Q: What does r2SCAN give for the 119Sn Mössbauer spectrum of BaRhSn5 (P4/mmm)?
A: The mean isomer shift against CaSnO3 or SnO2 is 2.42 mm/s.

Task: estimate the r2SCAN result for Sn-119 Moessbauer spectrometry of La3Sn5 (No. 63).
Answer: mean isomer shift against CaSnO3 or SnO2 2.14 mm/s